First-principles data

According to DFT (PBEsol), FeNb3Ru2Ti6 [Cmmm, No. 65] has a unit cell volume of 366.1 Å³, a number of atoms in the cell of 24 and a volume per atom of 15.25 Å³.